* TaW (space group P-1, no. 2): r²SCAN unit-cell volume 269.1 Å³, number of atoms in the cell 16
* CsCl-type CoTi: r2SCAN+rVV10 unit-cell volume 26.43 Å³, number of atoms in the cell 2
* coloradoite (HgTe): GGA-PBEsol unit-cell volume 276.9 Å³, number of atoms in the cell 8
* Heusler MnNi2Al: PET-OMat-S (machine-learned potential) unit-cell volume (Z = 4) 192.7 Å³
* Mo5Si2 (space group C2, no. 5): r²SCAN unit-cell volume 1830 Å³, number of formula units Z 18
* low-temperature monoclinic BaBiO3 (space group P21/c, no. 14): r²SCAN unit-cell volume (20 atoms) 331.4 Å³
* Ba2OF2 (space group P-3m1, no. 164): r²SCAN unit-cell volume 101.3 Å³, number of formula units Z 1
* LaCo2Ge2 (space group I4/mmm, no. 139): r²SCAN unit-cell volume (10 atoms) 173.4 Å³
* Mo3W3Si2 (space group R32, no. 155): HSEsol+SOC unit-cell volume (hexagonal axes) 343.5 Å³, number of formula units Z 3, volume per atom 14.31 Å³
* K3AcSc2Te6 (space group C2/m, no. 12): r2SCAN+rVV10 unit-cell volume 840.0 Å³, number of formula units Z 2, volume per atom 35.00 Å³
* (NO2)PF6 (space group Cmmm, no. 65): HSE06+D3 unit-cell volume 248.4 Å³, number of formula units Z 2, volume per atom 12.42 Å³
* AgO2F (space group C2221, no. 20): DFT-LDA unit-cell volume (16 atoms) 190.0 Å³, volume per atom 11.87 Å³
* InAlN2 (space group P3m1): PET-MAD-S 1.6 (machine-learned potential) unit-cell volume 206.5 Å³, number of atoms in the cell 16
* Li4Cu3AlP4 (space group P-43m, no. 215): r²SCAN unit-cell volume (Z = 1) 172.3 Å³
* LiTiPdGa (space group F-43m, no. 216): GGA-PBEsol unit-cell volume 222.0 Å³, number of atoms in the cell 16
* NaY3Se4 (space group R-3m, no. 166): r²SCAN unit-cell volume (hexagonal axes) 591.8 Å³, number of formula units Z 3
* SrAs (space group P-6m2, no. 187): r²SCAN unit-cell volume (Z = 2) 124.4 Å³, volume per atom 31.11 Å³
* hexagonal ZnSe: rSCAN unit-cell volume 90.33 Å³, number of formula units Z 2
* K3Rb3H4Cl2 (space group C2, no. 5): r²SCAN unit-cell volume 681.6 Å³, number of formula units Z 2
* CsKLi2O2 (space group Cm, no. 8): N12 unit-cell volume 217.0 Å³, number of atoms in the cell 12, volume per atom 18.09 Å³
* BaCaSn2Te4 (space group P2/m): PET-OMAD-S (machine-learned potential) unit-cell volume 274.1 Å³, number of formula units Z 1, volume per atom 34.26 Å³
* B5N2As3 (space group Imm2, no. 44): r²SCAN unit-cell volume 204.7 Å³, number of atoms in the cell 20
* Ba(N3)I (space group P4/nmm, no. 129): r²SCAN unit-cell volume 242.6 Å³, number of atoms in the cell 10
* Mo3Al3SiGe2 (space group C2, no. 5): GGA-PBE unit-cell volume 269.7 Å³, number of formula units Z 2